Simulation summary

We ran HSE06 on CdCu₄Ge₂S₂Se₆Zn [#8] (P = 1.5 GPa) and found that its first-shell Zn bond distance (max.) is 2.508 Å and its volumetric strain is -2.280 %.